Computed values

When Sr2HfSnO6 (P4/mmm) is calculated with DFT-PBE, the unit cell volume is 140.4 Å³ and the number of formula units Z is 1.

We ran DFT (r2SCAN) on triclinic Co$_{13}$Ir$_{2}$ (No. 2) and found that its volume of the conventional unit cell is 172.1 Å³, its number of atoms in the cell is 15 and its volume per atom is 11.47 Å³.

When V2Ga2C (P63/mmc) is calculated with DFT (r2SCAN), the unit-cell volume is 130.9 Å³ and the number of formula units Z is 2.

We ran r2SCAN+rVV10 on tetragonal LiLaSnSb (No. 129) and found that its unit cell volume (Z = 2) is 214.9 Å³.

When trigonal SnGe$_{6}$Si (No. 156) is calculated with DFT-PBEsol, the unit cell volume is 190.7 Å³ and the number of formula units Z is 1.

We ran hybrid DFT (HSE06) on trigonal K$_{2}$BaS$_{2}$ (No. 164) and found that its unit cell volume (Z = 1) is 164.0 Å³.

When Sr2Bi3 (Immm) is calculated with DFT-PBEsol, the unit cell volume (Z = 2) is 344.0 Å³.

We ran MACE-MPA-0 (machine-learned potential) on monoclinic Co$_{3}$PtCu$_{4}$ (No. 10) and found that its unit cell volume (Z = 1) is 97.91 Å³ and its volume per atom is 12.24 Å³.

When beta-gallium monoselenide is calculated with r2SCAN+D4, the unit-cell volume is 198.2 Å³ and the number of atoms in the cell is 8.

When hexagonal Ti$_{3}$Co$_{2}$Al$_{3}$ (No. 189) is calculated with EAM (force field) (remark: doubtful: it relaxed to a cell whose proportions differ from the given one's by over 8%), the volume of the conventional unit cell (8 atoms) is 130.4 Å³.

When hexagonal Sc$_{3}$Co$_{3}$Ge$_{2}$As (No. 189) is calculated with DFT-PBEsol, the cell volume V (Z = 1) is 131.8 Å³.

When Au4MnCu (P2/m) is calculated with BEEF-vdW, the volume of the unit cell is 102.8 Å³ and the number of atoms in the cell is 6.

We ran DFT (r2SCAN) on rhombohedral KNaCl$_{2}$ (No. 166) and found that its cell volume V (hexagonal axes) is 315.8 Å³ and its number of atoms in the cell is 12.

When monoclinic Cd$_{4}$S$_{2}$SeTe (No. 12) is calculated with DFT-PBEsol, the conventional cell volume is 354.1 Å³, the number of formula units Z is 2 and the volume per atom is 22.13 Å³.

When paramelaconite (Cu$_{4}$O$_{3}$) is calculated with DFT-PBEsol, the cell volume V is 328.2 Å³ and the number of formula units Z is 4.

When tetragonal LaRhBC (No. 129) is calculated with vdW-DF-cx, the unit cell volume (8 atoms) is 116.5 Å³.